Simulation summary

Formula, Space group, Functional, Unit cell volume [Å³], Number of atoms in the cell
NaLiSO4, P63, MACE-MPA-0 (machine-learned potential), 189.0, 14